We ran DFT (r2SCAN) on Al3N4Y [Pmm2] and found that its E_f is -1.48 eV/atom.